DFT results

We ran r²SCAN on a (100)-oriented CoNdGe3 surface (space group #107) (CoNdGe3 termination above CoNdGe3) and found that its azimuthally averaged tensile surface stress is 2.4 N/m.

We ran r²SCAN on a (101)-oriented CuAg2SbS4 surface (space group #121) (half a plane of Cu termination above S) and found that its azimuthally averaged tensile surface stress is 0.0 N/m.

When the (10-14) surface of SrCo(SeO4)2 (space group R-3) (ending in O over O and O) is calculated with r²SCAN+U, the azimuthally averaged tensile surface stress is 0.7 N/m.

When a (10-12)-oriented SnCa2Se3 surface (space group #164) (SnCa2Se3 termination above SnCa2Se3) is calculated with r²SCAN+rVV10, the azimuthally averaged tensile surface stress is 0.6 N/m.

When a (001)-oriented K3Os(SO2)(CN)4·H2O surface (space group #2) (2 K termination above 2 N) is calculated with r²SCAN+rVV10, the azimuthally averaged tensile surface stress is -0.4 N/m.

When a (100)-oriented TiSi2O6 surface (space group #15) (half a plane of O termination above Si, half a plane of O and O) is calculated with r²SCAN, the azimuthally averaged tensile surface stress is -1.3 N/m.

We ran r²SCAN+rVV10 on the (130) surface of SrCaZnSbAs (space group Cmc21) (ending in Ca over Zn) and found that its azimuthally averaged tensile surface stress is 0.4 N/m.

We ran r²SCAN+rVV10 on a (100)-oriented ordered InAs0.75P0.25 surface (space group #215) (half a plane of As termination above 2 In) and found that its azimuthally averaged tensile surface stress is 1.1 N/m.

When a (100)-oriented B2 CuGd surface (half a plane of Cu termination above Gd) is calculated with r²SCAN, the azimuthally averaged tensile surface stress is 0.6 N/m.

When a (110)-oriented B32 ZnLi surface (ZnLi termination above ZnLi) is calculated with r²SCAN, the azimuthally averaged tensile surface stress is -0.5 N/m.

When the (110) surface of V5S4 (space group I4/m) (ending in S over V) is calculated with r²SCAN, the azimuthally averaged tensile surface stress is -0.8 N/m.

When a (100)-oriented double perovskite SFMO surface (space group #87) (half a plane of O termination above half a plane of O and Sr2FeMoO2) is calculated with r²SCAN, the azimuthally averaged tensile surface stress is 0.4 N/m.

We ran r²SCAN on a (100)-oriented Ag2Mg4Sr surface (space group #136) (half a plane of Sr termination above Mg) and found that its azimuthally averaged tensile surface stress is 0.2 N/m.

We ran r²SCAN+rVV10 on a (11-20)-oriented ordered Sn0.25Ge0.75Te surface (space group #160) (half a plane of Ge2Te2 termination above SnGeTe2) and found that its azimuthally averaged tensile surface stress is 0.3 N/m.

We ran r²SCAN on a (211)-oriented Ir7Sc4Si6 surface (space group #229) (half a plane of Sc termination above Si) and found that its azimuthally averaged tensile surface stress is 1.5 N/m.

When a (110)-oriented Pd5Zr surface (space group #65) (half a plane of Pd termination above Pd, Pd and Zr) is calculated with r²SCAN, the azimuthally averaged tensile surface stress is 1.7 N/m.

We ran r²SCAN on a (0001)-oriented Co3NiBaO8 surface (space group #166) (half a plane of Ba termination above 4 O) and found that its azimuthally averaged tensile surface stress is -0.2 N/m.

When a (010)-oriented Ta5Sr5O17 surface (space group #58) (Sr termination above O) is calculated with r²SCAN, the azimuthally averaged tensile surface stress is 0.1 N/m.

We ran r²SCAN+rVV10 on a (001)-oriented ordered Cd0.5Zn0.5Te surface (space group #115) (half a plane of Zn termination above Te) and found that its azimuthally averaged tensile surface stress is 0.0 N/m.

When a (001)-oriented RhSrSb surface (space group #14) (Rh termination above Sr) is calculated with r²SCAN+rVV10, the azimuthally averaged tensile surface stress is 0.5 N/m.

When the (010) surface of TlAlI4 (space group P21/c) (ending in I (out of AlI2) over I, AlI (out of AlI2) and I) is calculated with r²SCAN+rVV10, the azimuthally averaged tensile surface stress is 0.0 N/m.

When the (110) surface of SrCaGa2N2 (space group P4mm) (ending in SrCaGa2N2 over SrCaGa2N2) is calculated with r²SCAN, the azimuthally averaged tensile surface stress is 1.3 N/m.

We ran r²SCAN on the (100) surface of BaCaSi (space group Pnma) (ending in Ba over Ca) and found that its azimuthally averaged tensile surface stress is 1.0 N/m.

When a (001)-oriented Al3Y2Si2 surface (space group #12) (Si termination above Y) is calculated with r²SCAN, the azimuthally averaged tensile surface stress is 2.3 N/m.